Calculated properties

crystal, symmetry, functional, result
fcc platinum, -, PET-OMat-S (machine-learned potential), unit-cell volume 62.51 Å³; number of atoms in the cell 4; volume per atom 15.63 Å³
AgPd2SnSe4, R-3m, r2SCAN meta-GGA, "unit-cell volume (hexagonal axes, 24 atoms) 491.5 Å³; volume per atom 20.48 Å³"
Ga2SiTe5, Cc, r2SCAN+rVV10, unit-cell volume (32 atoms) 1011 Å³
MnO (manganese(II) oxide), I-4m2, r2SCAN meta-GGA, unit-cell volume 51.00 Å³; number of formula units Z 2
CoAg2Al, P3m1, EAM (force field), unit-cell volume 62.08 Å³; number of formula units Z 1
GaAlSb2, P3m1, DFT (PBE), unit-cell volume 121.6 Å³; number of formula units Z 1; volume per atom 30.40 Å³
PtAg3, Pm-3m, vdW-DF2, unit-cell volume 77.52 Å³; number of atoms in the cell 4
ordered Mg0.5Cd0.5TaCu4, P-4m2, r2SCAN meta-GGA, unit-cell volume 163.5 Å³; number of atoms in the cell 12; volume per atom 13.63 Å³
CuI (copper(I) iodide), P-3m1, PBE+D2, unit-cell volume (Z = 2) 102.4 Å³; volume per atom 25.59 Å³
Y2Ru5InB2, P4/mbm, r2SCAN meta-GGA, unit-cell volume (20 atoms) 294.6 Å³; volume per atom 14.73 Å³
MnCrTeI, P-3m1, r2SCAN+rVV10, unit-cell volume (8 atoms) 215.9 Å³
Ta2ZrAsP2, Amm2, DFT (PBEsol), unit-cell volume 202.8 Å³; number of formula units Z 2
Mn2Ge3O8, C2/m, r2SCAN meta-GGA, unit-cell volume (26 atoms) 277.7 Å³; volume per atom 10.68 Å³
BaPtSn, P-6m2, DFT (PBE), unit-cell volume (3 atoms) 91.18 Å³
ZrTaN3, Pnma, r2SCAN meta-GGA, unit-cell volume 212.4 Å³; number of formula units Z 4; volume per atom 10.62 Å³
K2AgAs, Cmcm, HSE06 hybrid DFT, unit-cell volume 487.0 Å³; number of formula units Z 4
TlPbBr3, Cmcm, HSE06 hybrid DFT, unit-cell volume 724.6 Å³; number of atoms in the cell 20
L12 CrPd3, Pm-3m, DFT-LDA, unit-cell volume (Z = 1) 54.98 Å³
Zr2CN, Fd-3m, DFT (PBEsol), unit-cell volume (64 atoms) 785.9 Å³
YNiP2, I-4m2, r2SCAN meta-GGA, unit-cell volume (8 atoms) 132.6 Å³
NaFeF4 (sodium tetrafluoroferrate), C2/c, r2SCAN+U, unit-cell volume (Z = 4) 300.2 Å³
CdO, Fm-3m, PBE+rVV10L, unit-cell volume (8 atoms) 107.8 Å³
cubic BaPbO3, Pm-3m, r2SCAN meta-GGA, unit-cell volume 79.08 Å³; number of atoms in the cell 5
KGd2H2S2, I4/mmm, r2SCAN meta-GGA, unit-cell volume 260.5 Å³; number of formula units Z 2